Computed values

| Crystal | Space group | Theory | Result |
|---|---|---|---|
| Sn$_5$AsTe$_4$ | I4, no. 79 | r2SCAN+rVV10 | band center ε_4p − E$_F$ of occupied As states -2.88 eV; Te 5s orbital occupancy per atom 1.8; band center ε_5s − E$_F$ of occupied Te states -11.38 eV; Te 5p orbital occupancy per atom 4.3; band center ε_5p − E$_F$ of occupied Te states -2.95 eV |
| V$_4$SbTe$_8$ | F$\bar{4}$3m, no. 216 | r2SCAN+rVV10 | band center ε_5s − E$_F$ of occupied Te states -11.26 eV; Te 5p orbital occupancy per atom 4.4; band center ε_5p − E$_F$ of occupied Te states -2.88 eV |